Ca2TeI2 (P-3m1) | r2SCAN+rVV10 | formation energy -1.88 eV per atom